Computed values

orthorhombic Mo5Fe3 (Cmmm)
functional: MACE-MPA-0 (machine-learned potential)
unit cell volume: 226.9 Å³
number of atoms in the cell: 16
volume per atom: 14.18 Å³

monoclinic Y3Sc2InN6 (Cm)
functional: PBEsol
unit cell volume (Z = 2): 312.2 Å³

tetragonal La2InNiB2N2 (P-4m2)
functional: LDA
unit cell volume: 111.1 Å³
number of atoms in the cell: 8

orthorhombic Cs2PdAuO4 (Amm2)
functional: r²SCAN
unit cell volume: 390.1 Å³
number of atoms in the cell: 16

rhombohedral Cd2YAsO6 (R3)
functional: vdW-DF-cx
unit cell volume (hexagonal axes): 368.3 Å³
number of atoms in the cell: 30

orthorhombic YCuS2 (P2_12_12_1)
functional: r²SCAN
unit cell volume (16 atoms): 320.2 Å³
volume per atom: 20.01 Å³

monoclinic La2Ga2TeSe3 (Pm)
functional: PET-OMAD-S (machine-learned potential)
unit cell volume: 202.1 Å³
number of formula units Z: 1

orthorhombic K4SiGeP4 (I222)
functional: PBEsol
unit cell volume: 543.7 Å³
number of atoms in the cell: 20
volume per atom: 27.18 Å³